Computed values

formula; space group; system; method; result
Fe5Co4Ge; R-3m; (10-17) surface; r2SCAN; γ_surf 2.48 J/m^2
V2WRu9 intermetallic; No. 160; -; r2SCAN; "ε″ (interband, 0.5 eV) 167; ε″ (interband, 0.75 eV) 102; ε″ (interband, 1 eV) 77; ε″ (interband, 1.25 eV) 59; ε″ (interband, 1.5 eV) 51; ε″ (interband, 2 eV) 46"